First-principles data

* Ta-Nb-Au compound TaNb6Au (space group Amm2, no. 38): DFT (r2SCAN) nearest neighbours (Nb–Nb) 2.81 Å, nearest neighbours (Ta–Nb) 2.81 Å, nearest neighbours (Ta–Au) 2.88 Å
* Y3Ni4Ge4 (space group Immm): DFT (r2SCAN) nearest neighbours (Ni–Ge) 2.30 Å, nearest neighbours (Y–Ge) 3.01 Å, nearest neighbours (Y–Ni) 3.04 Å
* C17H15NO4S (space group P-1): r²SCAN+rVV10 nearest neighbours (C–H) 1.08 Å, nearest neighbours (C–O) 1.22 Å, nearest neighbours (C–N) 1.30 Å, nearest neighbours (C–C) 1.38 Å, nearest neighbours (O–S) 1.43 Å
* silver scandium plutonium sulfide Ag2Sc2PuS6 (space group C2/m, no. 12): DFT (r2SCAN) nearest neighbours (Ag–S) 2.51 Å, nearest neighbours (Sc–S) 2.58 Å, nearest neighbours (Pu–S) 2.67 Å
* H10 Mn3 N4 O2 S8 Sb4 (space group P-1, no. 2): r²SCAN+rVV10 nearest neighbours (O–H) 0.98 Å, nearest neighbours (N–H) 1.02 Å, nearest neighbours (Mn–O) 2.13 Å, nearest neighbours (H–S) 2.35 Å, nearest neighbours (Sb–S) 2.44 Å
* La-Y-Co-Ga compound LaY2Co4Ga2 (space group C2/m, no. 12): DFT (r2SCAN) nearest neighbours (Co–Co) 2.36 Å, nearest neighbours (Co–Ga) 2.45 Å, nearest neighbours (La–Co) 2.68 Å, nearest neighbours (Y–Co) 2.94 Å
* C8H26O4Pt2 (space group P-1): r²SCAN+rVV10 nearest neighbours (H–O) 0.98 Å, nearest neighbours (H–C) 1.09 Å, nearest neighbours (C–O) 1.41 Å, nearest neighbours (Pt–C) 2.01 Å
* Ti-Cu-In compound Ti2CuIn (space group I4/mmm, no. 139): DFT (r2SCAN) nearest neighbours (Cu–In) 2.67 Å, nearest neighbours (Ti–Cu) 2.73 Å, nearest neighbours (Ti–Ti) 2.88 Å
* delafossite CuRhO2 (space group R-3m, no. 166): DFT (r2SCAN) nearest neighbours (Cu–O) 1.83 Å, nearest neighbours (Rh–O) 2.05 Å
* palladium niobium sulfide PdNb3S6 (space group R-3, no. 148): DFT (r2SCAN) nearest neighbours (Nb–S) 2.46 Å, nearest neighbours (Pd–S) 2.52 Å
* Sc-Hf-Ag compound ScHf2Ag (space group Pmma, no. 51): DFT (r2SCAN) nearest neighbours (Sc–Ag) 2.97 Å, nearest neighbours (Hf–Ag) 2.98 Å, nearest neighbours (Hf–Hf) 3.09 Å
* francium tantalum nitride FrTaN2 (space group I-42d, no. 122): DFT (r2SCAN) nearest neighbours (Ta–N) 1.93 Å, nearest neighbours (Fr–N) 3.63 Å
* lithium scandium oxide Li5ScO4 (space group P2/m, no. 10): DFT (r2SCAN) nearest neighbours (Li–O) 1.85 Å, nearest neighbours (Sc–O) 2.10 Å
* YAcPuO6 (space group P-31c): DFT (r2SCAN) nearest neighbours (Pu–O) 2.07 Å, nearest neighbours (Y–O) 2.26 Å, nearest neighbours (Ac–O) 2.56 Å
* scandium indium tin bromide ScInSnBr6 (space group P312, no. 149): r²SCAN+rVV10 nearest neighbours (Sc–Br) 2.66 Å, nearest neighbours (Sn–Br) 2.95 Å, nearest neighbours (In–Br) 3.22 Å
* NbPd4Ge (space group C2/c): DFT (r2SCAN) nearest neighbours (Pd–Ge) 2.54 Å, nearest neighbours (Nb–Pd) 2.72 Å
* potassium lanthanum palladium oxide KLaPdO3 (space group C2/m, no. 12): DFT (r2SCAN) nearest neighbours (Pd–O) 2.01 Å, nearest neighbours (La–O) 2.39 Å, nearest neighbours (K–O) 2.71 Å
* BaCaRh4 (space group F-43m): DFT (r2SCAN) nearest neighbours (Rh–Rh) 2.71 Å, nearest neighbours (Ba–Rh) 3.19 Å, nearest neighbours (Ca–Rh) 3.19 Å
* iron cobalt silicide FeCoSi (space group P63/mmc, no. 194): DFT (r2SCAN) nearest neighbours (Co–Si) 2.28 Å, nearest neighbours (Fe–Fe) 2.47 Å
* Co4PdGa5 (space group P4/mmm): DFT (r2SCAN) nearest neighbours (Co–Ga) 2.47 Å, nearest neighbours (Pd–Ga) 2.66 Å
* NiB (space group Cmcm): DFT (r2SCAN) nearest neighbours (B–B) 1.78 Å, nearest neighbours (Ni–B) 2.09 Å
* cerium plutonium nitride Ce5PuN6 (space group C2/m, no. 12): DFT (r2SCAN) nearest neighbours (Pu–N) 2.49 Å, nearest neighbours (Ce–N) 2.51 Å
* Y4PS3 (space group I4/mmm): DFT (r2SCAN) nearest neighbours (Y–P) 2.72 Å, nearest neighbours (Y–S) 2.78 Å
* zirconium chromium germanide ZrCrGe (space group P-62m, no. 189): DFT (r2SCAN) nearest neighbours (Cr–Ge) 2.52 Å, nearest neighbours (Zr–Ge) 2.79 Å
* Mg-Ag-Zn-Ga compound Mg3Ag2Zn2Ga4 (space group P-3m1, no. 164): DFT (r2SCAN) nearest neighbours (Zn–Ga) 2.56 Å, nearest neighbours (Ag–Ga) 2.63 Å, nearest neighbours (Mg–Ag) 2.76 Å, nearest neighbours (Mg–Zn) 2.80 Å
* Pd-Pt-Cu compound Pd5PtCu4 (space group P4/mmm, no. 123): DFT (r2SCAN) nearest neighbours (Pd–Cu) 2.61 Å, nearest neighbours (Pt–Pt) 2.76 Å
* cesium rubidium thallium fluoride Cs2RbTlF6 (space group Fm-3m, no. 225): DFT (r2SCAN) nearest neighbours (Tl–F) 2.16 Å, nearest neighbours (Rb–F) 2.64 Å, nearest neighbours (Cs–F) 3.40 Å
* LaMg2In2 (space group I4/mmm): DFT (r2SCAN) nearest neighbours (In–In) 2.77 Å, nearest neighbours (Mg–In) 2.90 Å, nearest neighbours (La–In) 3.54 Å
* C16H32N4O8S2 (space group P-1, no. 2): r²SCAN+rVV10 nearest neighbours (H–O) 0.97 Å, nearest neighbours (H–N) 1.02 Å, nearest neighbours (C–H) 1.08 Å, nearest neighbours (C–C) 1.37 Å, nearest neighbours (O–S) 1.46 Å
* C6H11ClNO2Rh (space group P-1, no. 2): r²SCAN+rVV10 nearest neighbours (N–H) 1.02 Å, nearest neighbours (H–C) 1.09 Å, nearest neighbours (C–O) 1.15 Å, nearest neighbours (Rh–C) 1.83 Å, nearest neighbours (Rh–Cl) 2.35 Å
* lithium copper thorium sulfide LiCuThS3 (space group Cmcm, no. 63): DFT (r2SCAN) nearest neighbours (Cu–S) 2.29 Å, nearest neighbours (Th–S) 2.77 Å, nearest neighbours (Li–S) 2.83 Å
* Hf-Ru-Zn compound Hf5Ru6Zn (space group Immm, no. 71): DFT (r2SCAN) nearest neighbours (Hf–Ru) 2.68 Å, nearest neighbours (Ru–Zn) 2.77 Å